Computed values

O16Pb3Sn9 (space group C222) by DFT-r2SCAN → unit-cell volume (Z = 2) 987.3 Å³, volume per atom 17.63 Å³